Simulation summary

compound & symmetry & method & remark & result \\
\hline
La2Ni5Al5 & Pm & r²SCAN & - & cell volume 583.6 Å³; number of atoms in the cell 36; volume per atom 16.21 Å³ \\
Bi$_{2}$SnTe$_{5}$ & C2 & r2SCAN+rVV10 & - & cell volume (160 atoms) 5451 Å³; volume per atom 34.07 Å³ \\
Pb$_{3}$CdSSe$_{3}$ & P4mm & LDA & - & cell volume (Z = 1) 203.8 Å³; volume per atom 25.47 Å³ \\
KBaBi2O6 & I-42m & r2SCAN+rVV10 & - & cell volume V (Z = 2) 307.6 Å³; volume per atom 15.38 Å³ \\
ZrTi$_{2}$O & Cmmm & r²SCAN & - & unit-cell volume (Z = 2) 118.4 Å³ \\
Ca$_{2}$CdZnO$_{4}$ & P4/mmm & PBE+D3(BJ) & - & cell volume V 102.2 Å³; number of formula units Z 1 \\
AgPuO$_{3}$ & Pnma & r²SCAN & - & cell volume V 279.8 Å³; number of formula units Z 4 \\
FeGeO3(OH) & Pmn21 & r2SCAN+U & - & volume of the conventional unit cell 122.5 Å³; number of formula units Z 2 \\
Ir2CuMg & Cmm2 & HSE06 & - & unit cell volume (8 atoms) 115.1 Å³ \\
SnSbTe2 & P4/mmm & r2SCAN+rVV10 & - & cell volume (Z = 1) 124.7 Å³ \\
La3O4Br & P4/mmm & r²SCAN & - & cell volume 160.6 Å³; number of formula units Z 1 \\
TiTa$_{3}$ & P4/nmm & r²SCAN & - & cell volume V 142.7 Å³; number of atoms in the cell 8; volume per atom 17.84 Å³ \\
Cd2STe & P-4m2 & PW91 & - & unit cell volume 123.5 Å³; number of atoms in the cell 4; volume per atom 30.87 Å³ \\
Sc4Te5Se & C2 & HSE06 & - & unit-cell volume 585.6 Å³; number of formula units Z 2; volume per atom 29.28 Å³ \\
CsSbSe$_{3}$ & Immm & r2SCAN+rVV10 & - & cell volume 700.2 Å³; number of formula units Z 4 \\
AuAg2Sn & P-3m1 & PBEsol & - & cell volume V (4 atoms) 75.06 Å³; volume per atom 18.77 Å³ \\
BaYCuS$_{3}$ & Cmcm & MACE-MPA-0 (machine-learned potential) & - & unit cell volume (24 atoms) 561.5 Å³ \\
TcSb$_{2}$ & Pnnm & r²SCAN & - & unit cell volume (Z = 2) 134.6 Å³ \\
BaAg$_{2}$ZnSn & Imm2 & HSE06 & - & unit cell volume (Z = 2) 254.2 Å³ \\
Cd$_{4}$Pt$_{4}$SiGe$_{3}$ & Pm & PET-OMAD-S (machine-learned potential) & doubtful: it relaxed to a cell whose proportions differ from the given one's by over 8% & unit-cell volume (12 atoms) 206.4 Å³ \\
ScCo$_{2}$C$_{2}$ & P6$_{3}$/mmc & r²SCAN & - & unit cell volume 100.3 Å³; number of atoms in the cell 10; volume per atom 10.03 Å³ \\
GaSe & Fm$\bar{3}$m & r²SCAN & - & conventional cell volume (Z = 4) 163.9 Å³ \\
LaSF & P-6m2 & AM05 & - & volume of the conventional unit cell (3 atoms) 58.41 Å³ \\
LiGaPb$_{2}$O$_{6}$ & P$\bar{3}$1m & PBEsol & - & unit cell volume (Z = 1) 117.8 Å³; volume per atom 11.78 Å³ \\
Ca$_{2}$Tl$_{5}$N & P$\bar{3}$m1 & r2SCAN+rVV10 & - & cell volume (16 atoms) 406.4 Å³ \\
Sc$_{2}$Mn$_{2}$PbSi & Imma & PBEsol & - & cell volume (24 atoms) 423.0 Å³ \\
Y$_{3}$CuO$_{6}$ & P$\bar{1}$ & r²SCAN & - & cell volume V (10 atoms) 128.6 Å³; volume per atom 12.86 Å³ \\
cubic RbCaF$_{3}$ & - & PBEsol & - & unit-cell volume (Z = 1) 87.31 Å³; volume per atom 17.46 Å³ \\
Nb$_{6}$HgIn & Pm$\bar{3}$ & r²SCAN & - & cell volume 147.9 Å³; number of formula units Z 1 \\
Pb2Si3O8 & C2/m & MACE-MPA-0 (machine-learned potential) & - & unit cell volume 348.2 Å³; number of formula units Z 2 \\
Pd2Mg3 & P-3m1 & LAK & - & volume of the unit cell 96.96 Å³; number of atoms in the cell 5 \\
CuAuSe3 & Pnma & r²SCAN & - & unit cell volume (Z = 4) 460.6 Å³ \\